r2SCAN predicts that ScAu4Al3 in R-3m has a CIE 1976 lightness of 83, a redness (a*) of -1, a b* coordinate in CIELAB colour space of 2 and a CIELAB chroma C* of 3.

r2SCAN gives orthorhombic In3RhBa in Pnma a barium 5d density of states at the Fermi energy per eV per barium atom of 0.55, a rhodium 4d density of states at the Fermi energy per eV per rhodium atom of 0.56, an indium 5s density of states at the Fermi energy per eV per indium atom of 0.052 and an indium 5p density of states at the Fermi energy per eV per indium atom of 0.42.

When Cu (Fm-3m) is measured, the linear thermal expansion coefficient is 17 10⁻⁶/K (annealed). r2SCAN predicts that copper has an average linear coefficient of thermal expansion (CTE) at 100 K of 9.4 ×10⁻⁶ K⁻¹, an average linear coefficient of thermal expansion (CTE) at 200 K of 13.6 ×10⁻⁶ K⁻¹, an average linear coefficient of thermal expansion (CTE) at 300 K of 14.7 ×10⁻⁶ K⁻¹, an average linear coefficient of thermal expansion (CTE) at 400 K of 15.1 ×10⁻⁶ K⁻¹, an average linear coefficient of thermal expansion (CTE) at 500 K of 15.4 ×10⁻⁶ K⁻¹ and an average linear coefficient of thermal expansion (CTE) at 700 K of 15.6 ×10⁻⁶ K⁻¹.

HSE06 gives orthorhombic Cu2KSiS4 in Pbcm a calculated Eg of 1.0 eV.

r2SCAN predicts that orthorhombic Ir3La2Ge5 in Ibam has a lanthanum 5d density of states at the Fermi energy per eV per lanthanum atom of 0.40, a lanthanum 4f density of states at the Fermi energy per eV per lanthanum atom of 0.073, an iridium 5d density of states at the Fermi energy per eV per iridium atom of 0.37, a germanium 4s density of states at the Fermi energy per eV per germanium atom of 0.028 and a germanium 4p density of states at the Fermi energy per eV per germanium atom of 0.24.

HSE06 predicts that monoclinic Zr2CrNa3S6 in C2/m has a calculated single-spin-channel band gap of 1.28 eV.

r2SCAN predicts that trigonal PtMgTeO6 in P-31c has an ε(0) of 10.

r2SCAN+U predicts that MnOF in C2/m (at 300 K) has a κ_lat (a axis) of 5.4 W/(m·K), a κL,b of 19 W/(m·K) and a lattice part of the thermal conductivity along c of 23 W/(m·K).